First-principles data

PbGe₅₁ in #1 | r2SCANh | volume of the unit cell (Z = 1) 1194 Å³
WTiRh3Al7 in P312 | PBE | volume of the conventional unit cell (Z = 1) 181.7 Å³ | volume per atom 15.14 Å³
SrMgPdSnGe in C2221 | PET-OMat-S (machine-learned potential) | cell volume 470.2 Å³ | number of formula units Z 4
Al₄Te₄BrClI₂ in #1 | HSE06+D3(BJ) | conventional cell volume (12 atoms) 394.2 Å³ | volume per atom 32.85 Å³
Al5AsP4 in Cm | PBEsol | unit cell volume 420.0 Å³ | number of atoms in the cell 20
NaTl2YCl6 in R-3 | r2SCAN+rVV10 | cell volume (hexagonal axes) 844.2 Å³ | number of atoms in the cell 30
Nb3Ru4Cu in I4/mmm | PBEsol | volume of the conventional unit cell 236.0 Å³ | number of formula units Z 2
Mn₂CuGe in #123 | HSE06 (remark: doubtful: it relaxed to a cell whose proportions differ from the given one's by over 8%) | cell volume V (4 atoms) 61.30 Å³